Compound; Symmetry; Method; Result
ThTeBr₂; Cmc2₁; r2SCAN+rVV10; "volume of the unit cell (Z = 4) 520.2 Å³; volume per atom 32.51 Å³"
Hf₃As₄P₂S₆; C2/m; r2SCAN+rVV10; "cell volume V 703.2 Å³; number of atoms in the cell 30"
Ti₄InC₂P; P6̄m2; PET-OMat-S (machine-learned potential); "unit-cell volume 111.4 Å³; number of formula units Z 1"
NbReMo₂Se₈; Pmm2; r2SCAN+rVV10; volume of the conventional unit cell (12 atoms) 247.7 Å³
MgHF; Pmn2₁; HSE; "unit cell volume 63.48 Å³; number of atoms in the cell 6"
LiCo₂O₄; P2/m; r2SCAN+U; "conventional cell volume 64.96 Å³; number of formula units Z 1"
Co₃PdPtNi₃; Fmmm; MACE-MPA-0 (machine-learned potential); "unit-cell volume 784.4 Å³; number of atoms in the cell 64"
Ti₃Pd₂PtIn₃; P6̄2m; r²SCAN; unit cell volume (9 atoms) 158.2 Å³
CsLi₂Br₃; P4̄m2; r²SCAN; "volume of the conventional unit cell 180.1 Å³; number of formula units Z 1"
Cs₂AgNbSe₄; Fddd; rev-vdW-DF2; conventional cell volume (64 atoms) 2279 Å³
theta-Al₂O₃; -; GGA-PBEsol; "unit cell volume 188.6 Å³; number of formula units Z 4"
V2PtGa; P4/mmm; MS-PBEl; volume of the conventional unit cell (Z = 1) 55.58 Å³
Ti₄BNS₂; P3̄m1; PET-OMat-S (machine-learned potential); unit cell volume (Z = 1) 102.0 Å³
rock-salt BaTe; Fm3̄m; PBE+D3(BJ); "volume of the unit cell (Z = 4) 339.9 Å³; volume per atom 42.49 Å³"
InNaO; P-42m; r²SCAN; "cell volume 257.2 Å³; number of atoms in the cell 12"
NaBe4As3; P4/mmm; AM05; "unit cell volume 129.6 Å³; number of formula units Z 1"